Ir(111) in contact with anatase-structured TiO2(001) | r2SCAN+rVV10 with HSE06 band edges | electron Schottky barrier: 0.699 eV
TaReS3Te [#156] | r2SCAN+rVV10 | cell volume per atom: 20 Å^3/atom
Ti6AlC4 [Cmcm] | r²SCAN | average interband dielectric loss factor ε″ over the 800–2500 nm band: 25
MnCo4Ge6 [#121] | GGA-PBEsol | current-weighted electron mean free path at 300 K: 5.4 nm | transport spin polarization P (majority minus minority): 48 %
ZnSnO3 [Pnma] | r²SCAN | B/G: 2.17 | compressional wave velocity: 6.68 km/s | transverse wave speed cT: 3.57 km/s | average sound speed v_avg: 3.99 km/s | θ_Debye: 534 K | lower limit of lattice thermal conductivity: 1.6 W/m·K
Ca8Mg2Pt [C2/m] | r²SCAN | reflectance at 450 nm: 50 % | reflectance at 550 nm: 66 % | reflectance at 633 nm: 70 % | reflectance at 650 nm: 71 %
orthorhombic perovskite barium metaplumbate, conduction-band electrons | r2SCAN with spin–orbit coupling (remark: The undoped crystal's own electrons and holes change the coefficient by 10 μV/K or more up to 10¹⁸ per cm³ at 300 K, up to 10¹⁹ at 600 K and up to 10²⁰ at 900 K, and the second set's often at heavier doping and lower temperature too. Those values hang on the gap, and on giving electrons and holes the same relaxation time. r2SCAN usually makes a gap too narrow. HSE06 gives these bands a gap of 0.49 eV) | Seebeck coefficient at 900 K and a carrier concentration of 1e+18 cm⁻³: -66 uV/K | Seebeck coefficient at 900 K and a carrier concentration of 1e+19 cm⁻³: -91 uV/K | Seebeck coefficient at 900 K and a carrier concentration of 1e+20 cm⁻³: -147 uV/K
Pb4SO3 [#215] | HSE06 (remark: doubtful: it includes the strain energy of another functional's geometry) | E_f: -0.7 eV/atom
amorphous indium-gallium-zinc-oxygen (14.3 at.% In, 14.3 at.% Ga, 14.3 at.% Zn and 57.1 at.% O), Os-on-In substitution (Os_In) | HSE06 (remark: this method failed its lab check; a learned potential made the glass; often metastable) | site-to-site standard deviation of the ε(+1/0) transition level relative to the valence band maximum: 0.23 eV | site-to-site standard deviation of the ε(0/-1) transition level relative to the valence band maximum: 0.26 eV | site-to-site standard deviation of the ε(+1/-1) transition level relative to the valence band maximum: 0.06 eV
C14H12Co3N2O12 [#2] | r2SCAN+rVV10 | mean force-constant self-term for N: 632 N/m | mean force-constant self-term for H: 249 N/m | mean force-constant self-term for Co: 179 N/m | mean force-constant self-term for C: 809 N/m | mean force-constant self-term for O: 431 N/m
CeEuV2O8 [#119] | r²SCAN | D(EF): 0.89 per eV per atom
NaLiZnS2 [#156] | r²SCAN | cell volume per atom: 18 Å^3/atom
Na2U2O5F2 [#139] | r2SCAN+U | effective mass of electrons: 9.10 mₑ
Sc2Pt4GaAl [P-3m1] | r²SCAN | modulus of rigidity: 46.2 GPa | E-modulus: 127 GPa | Poisson's ratio ν: 0.37 | theoretical density: 11.8 g/cm³ | bulk modulus: 164 GPa | universal elastic anisotropy (AU): 0.25
HfB2 on 6H-SiC(000-1) | r2SCAN with HSE06 band edges (remark: this method failed its lab check) | electron Schottky barrier: -0.09 eV | hole Schottky barrier: 2.99 eV
Ag3CrO6 [Cmc21] | r²SCAN | modulus of rigidity: 18.5 GPa | E-modulus: 49.5 GPa | Poisson's ratio ν: 0.34 | theoretical density: 5.69 g/cm³ | bulk modulus: 49.2 GPa | universal elastic anisotropy (AU): 0.67
Tl2HgSiSe4 [#121] | HSE06 with spin–orbit coupling | intrinsic electrical conductivity in the a direction divided by the relaxation time at 600 K: 0.00011 ×10¹⁸ per Ω m s | intrinsic electrical conductivity in the a direction divided by the relaxation time at 900 K: 0.0064 ×10¹⁸ per Ω m s | conductivity-to-relaxation-time ratio (undoped, c direction, 600 K): 0.00012 ×10¹⁸ per Ω m s | conductivity-to-relaxation-time ratio (undoped, c direction, 900 K): 0.0085 ×10¹⁸ per Ω m s
Rb2Se3 [#36], conduction-band electrons | r2SCAN with spin–orbit coupling (remark: The undoped crystal's own electrons and holes change the coefficient by 10 μV/K or more up to 10¹⁸ per cm³ at 900 K, and the second set's often at heavier doping and lower temperature too. Those values hang on the gap, and on giving electrons and holes the same relaxation time. r2SCAN usually makes a gap too narrow. HSE06 gives these bands a gap of 1.55 eV) | Seebeck coefficient at 600 K and a carrier concentration of 1e+18 cm⁻³: -562 uV/K | Seebeck coefficient at 600 K and a carrier concentration of 1e+19 cm⁻³: -365 uV/K | Seebeck coefficient at 600 K and a carrier concentration of 1e+20 cm⁻³: -180 uV/K | Seebeck coefficient at 600 K and a carrier concentration of 1e+21 cm⁻³: -41 uV/K
Mn2Co4AlSn [C2/m] | LDA | density of electronic states g(E) within roughly 0.4 eV on either side of the Fermi level: 0.598 states/eV per atom | degree of spin polarisation around EF: 51.97 % | maximum site-projected spin moment: 2.732 μ_B
La2W3O12 (lanthanum(III) tungstate) [#15] | r²SCAN | net magnetic moment μ: 0.0 μB/atom
LaCu2Ga [#166] | r²SCAN | CIE L*: 78 | CIELAB a* (+ red, − green): 4 | CIELAB b*: 8 | C*ab: 8
LaTa2Ge2 [#139] | r²SCAN | Fermi-level DOS including spin-orbit effects: 0.33 per eV per atom
C10H10O4 [P-1] | r²SCAN | r2SCAN band gap without spin-orbit coupling: 4.90 eV
Cd3SbCl3 [#221], fixed Cd3SbBr3 cell | r²SCAN | mean nearest-neighbour (NN) spacing: 2.922 Å | average Cl-site bond length (4 nearest neighbors): 2.922 Å